First-principles data

Compound; Symmetry; Theory; Result
BaLaRh4; F-43m; r²SCAN; "second-order elastic constant C11 164 GPa; second-order elastic constant C12 107 GPa; second-order elastic constant C44 45.1 GPa"
Sr2LaF7; P3m1; r²SCAN; "second-order elastic constant C11 140 GPa; second-order elastic constant C12 97.3 GPa; second-order elastic constant C13 49.0 GPa; second-order elastic constant C33 133 GPa; second-order elastic constant C44 36.0 GPa; second-order elastic constant C14 -9.4 GPa"
Y5CSe4; I4/m; r²SCAN; "second-order elastic constant C11 163 GPa; second-order elastic constant C12 46.6 GPa; second-order elastic constant C13 29.6 GPa; second-order elastic constant C33 204 GPa; second-order elastic constant C44 39.8 GPa; second-order elastic constant C66 43.9 GPa"
ZrTaNb4; C2/m; r²SCAN; "second-order elastic constant C11 203 GPa; second-order elastic constant C12 127 GPa; second-order elastic constant C13 134 GPa; second-order elastic constant C22 234 GPa; second-order elastic constant C23 114 GPa; second-order elastic constant C33 212 GPa"
C16H12CdN10S2; P-1; r2SCAN+rVV10; "second-order elastic constant C44 13.2 GPa; second-order elastic constant C55 6.7 GPa; second-order elastic constant C66 4.8 GPa; second-order elastic constant C14 1.4 GPa; second-order elastic constant C15 0.0 GPa; second-order elastic constant C16 -4.8 GPa"
ZrNbZn6; P4/mmm; r²SCAN; "second-order elastic constant C11 171 GPa; second-order elastic constant C12 96.8 GPa; second-order elastic constant C13 91.2 GPa; second-order elastic constant C33 177 GPa; second-order elastic constant C44 85.2 GPa; second-order elastic constant C66 85.1 GPa"
BaGd2PtO5; P4/mbm; r²SCAN; "second-order elastic constant C11 212 GPa; second-order elastic constant C12 117 GPa; second-order elastic constant C13 91.1 GPa; second-order elastic constant C33 278 GPa; second-order elastic constant C44 55.2 GPa; second-order elastic constant C66 76.2 GPa"
Ti2IrS6; C2/m; r2SCAN+rVV10; second-order elastic constant C46 14.3 GPa
CH4FMgNa3O7P2; P21/m; r2SCAN+rVV10; "second-order elastic constant C44 17.7 GPa; second-order elastic constant C55 29.2 GPa; second-order elastic constant C66 25.8 GPa; second-order elastic constant C15 1.8 GPa; second-order elastic constant C25 -2.2 GPa; second-order elastic constant C35 4.0 GPa"
Pd2GaAl8; C2/m; r²SCAN; "second-order elastic constant C11 201 GPa; second-order elastic constant C12 69.6 GPa; second-order elastic constant C13 67.6 GPa; second-order elastic constant C22 136 GPa; second-order elastic constant C23 68.8 GPa; second-order elastic constant C33 217 GPa"
La4Ga2Sn5; P2/m; r²SCAN; "second-order elastic constant C44 47.2 GPa; second-order elastic constant C55 37.0 GPa; second-order elastic constant C66 50.0 GPa; second-order elastic constant C15 -5.5 GPa; second-order elastic constant C25 1.2 GPa; second-order elastic constant C35 0.9 GPa"
V7Sn; I4/mmm; r²SCAN; "second-order elastic constant C11 235 GPa; second-order elastic constant C12 106 GPa; second-order elastic constant C13 104 GPa; second-order elastic constant C33 214 GPa; second-order elastic constant C44 67.0 GPa; second-order elastic constant C66 73.4 GPa"
CaAu2Al5; Immm; r²SCAN; "second-order elastic constant C44 49.5 GPa; second-order elastic constant C55 44.0 GPa; second-order elastic constant C66 48.9 GPa"
CsBrF6; R-3; r²SCAN; second-order elastic constant C15 -0.6 GPa
PtGaF6; P-1; r²SCAN; "second-order elastic constant C11 81.6 GPa; second-order elastic constant C12 6.0 GPa; second-order elastic constant C13 38.7 GPa; second-order elastic constant C22 71.9 GPa; second-order elastic constant C23 38.6 GPa; second-order elastic constant C33 92.9 GPa"
La2Cu3AuAl4; P-4m2; r²SCAN; "second-order elastic constant C11 154 GPa; second-order elastic constant C12 44.2 GPa; second-order elastic constant C13 76.1 GPa; second-order elastic constant C33 123 GPa; second-order elastic constant C44 50.4 GPa; second-order elastic constant C66 32.8 GPa"
Sc2Mn12Si7; P-6; r²SCAN; "second-order elastic constant C11 187 GPa; second-order elastic constant C12 32.2 GPa; second-order elastic constant C13 63.7 GPa; second-order elastic constant C33 108 GPa; second-order elastic constant C44 92.5 GPa"
CsCO2N6; P21/c; r²SCAN; "second-order elastic constant C11 24.5 GPa; second-order elastic constant C12 12.3 GPa; second-order elastic constant C13 15.8 GPa; second-order elastic constant C22 18.7 GPa; second-order elastic constant C23 3.8 GPa; second-order elastic constant C33 24.5 GPa"
Cu2CdGeSe2S2; C2; r²SCAN; second-order elastic constant C46 -0.9 GPa
Cu2HgSiTe2Se2; C2; r2SCAN+rVV10; "second-order elastic constant C44 34.4 GPa; second-order elastic constant C55 21.5 GPa; second-order elastic constant C66 33.9 GPa; second-order elastic constant C15 -11.4 GPa; second-order elastic constant C25 1.3 GPa; second-order elastic constant C35 7.7 GPa"
Y6GeTe3Se2; C2/m; r2SCAN+rVV10; second-order elastic constant C46 23.5 GPa
Ca3Au4P2; C2/m; r²SCAN; "second-order elastic constant C11 107 GPa; second-order elastic constant C12 61.7 GPa; second-order elastic constant C13 53.6 GPa; second-order elastic constant C22 169 GPa; second-order elastic constant C23 62.8 GPa; second-order elastic constant C33 108 GPa"
HfZr2Fe9; R-3m; r²SCAN; "second-order elastic constant C11 280 GPa; second-order elastic constant C12 95.2 GPa; second-order elastic constant C13 90.9 GPa; second-order elastic constant C33 290 GPa; second-order elastic constant C44 77.3 GPa; second-order elastic constant C14 8.8 GPa"
Y4CuZn; P4/mmm; r²SCAN; "second-order elastic constant C11 106 GPa; second-order elastic constant C12 26.9 GPa; second-order elastic constant C13 36.8 GPa; second-order elastic constant C33 81.8 GPa; second-order elastic constant C44 38.3 GPa; second-order elastic constant C66 25.1 GPa"